KBaAsO4 (Pnma) was studied in r²SCAN, where its calculated least direct gap equals 4.95 eV. CaNi2P2 (P4/nmm) was studied in r²SCAN, where its bulk modulus equals 126 GPa.